Ru8Cu (I4/mmm); PBEsol; formation energy: 0.1 eV atom⁻¹
CuSbTe2 (R-3m); r²SCAN+rVV10; formation energy: 0.0 eV atom⁻¹
Mn2TiSe6 (P-3m1), at 2 GPa; rev-vdW-DF2; net magnetic moment μ: 0.6 μB per atom
MoMn2Al, (110) film, about 8 Å thick; PBEsol; electronic DOS in a window of about ±0.2 eV centered on the Fermi energy: 0.823 states/eV per atom; spin polarization near the Fermi level: -33.59 %; maximum spin magnetic moment on a single atom: 1.934 Bohr magnetons